composition, source, Sommerfeld coefficient [mJ/(mol K²)]
"UAl2 (Fd-3m, MgCu2 type (C15), spin-fluctuation enhanced, fit including T^3 ln T term)", experimental, 142.29
Pb, experimental, 2.83
Mo6Se8 (Chevrel), experimental, 75
Sr3Ru2O7 (zero field), experimental, 220
"CeCu2Si2 (normal state, low-temperature data extrapolated to 0 K)", experimental, 1050
"Rh2Ga9 (Pc, Rh2Ga9 type)", experimental, 7.6
"Pd0.9903Ni0.0097 (zero field, at 0 K)", experimental, 10.85
Nb0.9Mo0.1, experimental, 5.76
"Mo2C (polycrystal, alpha-Mo2C, orthorhombic, nominal composition Mo0.65C0.35)", experimental, 6.81
Ta (mean of several measurements), experimental, 5.84
"Nb0.85Zr0.15 (polycrystal, arc-melted, annealed at 1000 C)", experimental, 10.5
YbBiPt, experimental, 8100
Ti0.9258Mo0.0742 (bcc), experimental, 5.45
"HfNi2Sn (Fm-3m, Heusler)", experimental, 6.36
Co, experimental, 4.73
"Nb3Si (Pm-3n, A15)", experimental, 24
Ag, experimental, 0.61
URu2Si2 (above the 17.5 K transition), experimental, 180
Os (hexagonal), experimental, 2.7
"Ti0.975Fe0.025 (α^m (martensitic, hexagonal), quenched)", experimental, 3.9
Li, experimental, 1.63
Bi, experimental, 0.0085
Tc, experimental, 4.84
Bi (rhombohedral), experimental, 0.008
"YbCu3.5 (approximate, low-temperature linear term)", experimental, 90
UPd2Al3, experimental, 139.8
Rb, experimental, 2.41
TiH1.60 (δ), experimental, 2.792
Ni, experimental, 7.3
In (tetragonal), experimental, 1.6
"HfC (Fm-3m, B1 (NaCl type))", experimental, 0.75
"Fe (low-temperature linear term, rough value)", experimental, 5.02